Within rSCAN, ordered BeTe₀.₂₅Se₀.₇₅ in P-43m is found to have a mixing energy relative to BeTe and BeSe in the F-43m structure of 34.78 meV per atom.